Computed values

SrAs3 (strontium triarsenide) (C2/m, no. 12) | r²SCAN | average volume per atom 25.5 Å³ per atom
Ni4Be2H (P4/mmm) | GGA-PBEsol | net spin moment 0.00 μB/atom
InAl4P2As3 (R3m, no. 160) | PET-MAD-S 1.6 (machine-learned potential) | average volume per atom 23.0 Å³ per atom
LaBi2TaO7 (Imma, no. 74) | DD-r2SCANH with spin-orbit coupling | theoretical E_gap 2.57 eV
ZrBr4 (zirconium tetrabromide) (P21/c, no. 14) | r2SCAN+rVV10 | average volume per atom 31.0 Å³ per atom
MgZn4CdO6 (C2, no. 5) | GGA-PBE | theoretical minimum direct band gap 0.866 eV
Al5PAs4 (I-4, no. 82), (1 0 0) surface, d_slab = 8.9 Å | LDA | E_vac − E_CBM 4.66 eV
Cu5Zn4Ga (R-3m, no. 166), pair: Ga Zn | a learned potential | minimum MLIP antisite pair formation energy (cells relaxed with the MLIP, not with DFT) -0.02 eV | E(lowest other ordering) − E(crystal) from an ML potential (ML-relaxed cells without DFT relaxation, smallest cells only unless clearly negative in another) -1 meV per atom
GaP, doped with 10^19.6 cm⁻³ Be, grown at 750 °C with anion share 0.69 | r2SCAN | base-10 logarithm of the hole concentration per cm³ 19.60 | log₁₀ of the charge carried by compensating defects in e per cm³ 15.13 | supersaturation (μ − μ_sat) 0.0970 eV
CuNb2BS2 (P3m1) | GGA-PBE | calculated density 5.92 g/cm³ | energy relative to competing phases 105 meV per atom | cohesive energy Ec 5.73 eV per atom | electronic DOS g(EF) 0.22 per eV per atom
LiAlSiS4 (C2) | r2SCANh | E_f -1.16 eV per atom
LiNbCl6 (lithium hexachloroniobate) (R-3, no. 148) | r2SCAN+rVV10 | calculated density 2.83 g/cm³ | energy relative to competing phases 21 meV per atom | cohesive energy Ec 3.73 eV per atom
GdZnGa (P63/mmc) | r²SCAN | calculated density 7.91 g/cm³ | energy relative to competing phases 19 meV per atom | cohesive energy Ec 3.39 eV per atom | electronic DOS g(EF) 0.52 per eV per atom
MnPdCl6 (R-3) | r2SCAN+U | calculated density 3.51 g/cm³ | energy relative to competing phases 40 meV per atom
YHSe (P-6m2, no. 187) | diffusion Monte Carlo on cohesion (with LDA's fixed nodes) | atomisation energy per atom calculated with diffusion QMC 4.79 eV per atom
ScGeSbO6 (P321, no. 150) | r²SCAN | calculated density 5.67 g/cm³ | energy relative to competing phases 33 meV per atom | cohesive energy Ec 5.33 eV per atom
AlBN2 (R3m) | GGA-PBEsol | lattice constant a 2.847 Å | lattice parameter c 14.02 Å | calculated density 3.330 g/cm³ | mean NN distance 1.642 Å | minimum first-shell distance around Al 1.806 Å | distance from aluminum to the furthest atom in its first coordination sphere 1.882 Å
NaBaVO4 (sodium barium orthovanadate) (P1, no. 1) | r2SCAN+U | average volume per atom 15.5 Å³ per atom
La4Pb3 (I-43d) | GGA-PBEsol | direction-averaged CLTE (PBEsol, full QHA, T = 300 K) 11.2 10⁻⁶/K | degree of compensation of positive thermal expansion by NTE modes at room temperature, calculated with PBEsol 0.0 %
Cu (copper) (Fm-3m, no. 225) | SevenNet-l3i5 (machine-learned potential) | B0 155 GPa; vs experimental value: bulk modulus = 140 GPa (cold-drawn)
tetragonal barium peroxide, +2.4% (001) biaxial strain | vdW-DF2 | lowest Γ-point phonon frequency excluding acoustic modes (imaginary reported as negative) 43.26 cm^-1
Mg2SiO4 (magnesium orthosilicate) (Fd-3m, no. 227), +1.6% (001) biaxial strain | GGA-PBEsol | lowest Γ-point phonon frequency excluding acoustic modes (imaginary reported as negative) 180.4 cm^-1 | average lattice thermal conductivity at room temperature 24.14 W/(m K) | κL perpendicular to c at room temperature 22.95 W/(m K) | lattice thermal conductivity in the c direction at room temperature 26.52 W/(m K) | direction-averaged lattice contribution to the thermal conductivity at room temperature with every element isotopically pure 24.75 W/(m K); vs experimental value: unstrained Mg2SiO4 (forsterite, Pnma): thermal conductivity = 3.35 W/(m K) (298 K, substrate ceramic), thermal conductivity = 3.336 W/(m K) (ceramic), thermal conductivity = 5.06 W/(m K)
GdMg8Ru (P4/mmm) | GGA-PBE | calculated density 3.35 g/cm³ | energy relative to competing phases 33 meV per atom | cohesive energy Ec 2.28 eV per atom | electronic DOS g(EF) 0.47 per eV per atom
Li4H3F (P3m1) | r²SCAN (remark: without LO-TO splitting) | ω_max(Γ) 1114 cm^-1